Calculated properties

r2SCAN meta-GGA predicts that Li4Ni3Ti3O16Te2(001) surface (Cm) (remark: may be polar) has an E_surf of 0.9 J/m².
r2SCAN, initial state alone gives AuPt2Bi2Te4 (P-3m1) (element: Te) an average tellurium 3d5/2 XPS binding energy (initial-state estimate) of 572.94 eV and a largest initial-state Te 3d5/2 core-level shift between any two sites of 0.05 eV.
r2SCAN meta-GGA gives Zn6La2Ge3 (P-62m) a number of electrons in occupied 4s states per Ge atom of 1.5, a band center ε_4s − EF of occupied Ge states of -9.26 eV, a number of electrons in occupied 4p states per Ge atom of 3.6 and a band center ε_4p − EF of occupied Ge states of -3.24 eV.
r2SCAN meta-GGA gives AISe (R-3m) (+1.5% uniaxial strain along [1-100], other dimensions held) a calculated Eg of 0.0 eV. In experiments on unstrained AgInSe2 (I-42d), the band gap is 1.2 eV.
r2SCAN+rVV10 with HSE06 band edges predicts that substitutional nitrogen on the tellurium site (N_Te) in Al2Ag2TeSe3 (C2) (in the growth that favours it most) has a defect formation energy of the 0 charge state for EF at the valence band edge of 3.27 eV and a defect formation energy of the -1 charge state for EF at the valence band edge of 3.36 eV.
DFT (PBEsol) predicts that CoNiCu2 (P4/mmm) has a min. optical phonon freq. at Γ (imag. as negative) of 190.5 1/cm.
r2SCAN+rVV10 gives NbMnSe4 (C2/m) an elastic stiffness constant C44 of 25.0 GPa, an elastic stiffness constant C55 of 19.2 GPa, an elastic stiffness constant C66 of 21.9 GPa, an elastic stiffness constant C15 of -4.5 GPa, an elastic stiffness constant C25 of -6.2 GPa and an elastic stiffness constant C35 of -15.2 GPa.
SCAN predicts that La3AlO (Pm-3m) has a net magnetic moment μ of 0.0 μB per atom.